Task: estimate the PBE+D3(BJ) result for MgO (shear strain of +4.5% between the [001] and [110] directions).
Answer: average electron effective mass 0.35 m_0

Task: estimate the PBEsol result for CaF2 (Fm-3m) (at 2 GPa).
Answer: average electron effective mass 0.57 m_0

Task: estimate the r2SCAN result for Pb6S5Se (P2/m) (remark: doubtful).
Answer: average electron effective mass 0.18 m_0

Q: What does r2SCAN+rVV10 give for Cs2HfI6 (Fm-3m)?
A: The average electron effective mass is 1.22 m_0.

Task: estimate the r2SCAN+D3(BJ) result for Hf3Zr2S9Se (Cm) (remark: doubtful).
Answer: average electron effective mass 0.68 m_0

Experimentally, CaO (phase not stated) has an electron mass of 0.68 m_e (700 to 800 K, polaron, Hall mobility).
Task: estimate the PBEsol result for rock-salt CaO (Fm-3m).
Answer: average electron effective mass 0.55 m_0

Task: estimate the PBE+D3 result for hexagonal Li3P (P6_3/mmc) (ε_biax = +1.5% in the (11-20) plane, all other strains zero).
Answer: average electron effective mass 0.30 m_0

Task: estimate the PBEsol result for BeHgS2 (R3m) (+2.4% uniaxial strain along [0001]).
Answer: average electron effective mass 0.11 m_0

Q: What does PBEsol give for YGaN2 (P3m1)?
A: The average electron effective mass is 0.14 m_0.

Task: estimate the LDA result for B2NP (P3m1) (biaxial ε_∥ = +0.75%, (0001) plane).
Answer: average electron effective mass 0.40 m_0

Q: What does r2SCAN+rVV10 give for Tl2IBr (P4/mmm)?
A: The average electron effective mass is 0.39 m_0.

Task: estimate the r2SCAN+D4 result for ScOI (C2/m).
Answer: average electron effective mass 1.92 m_0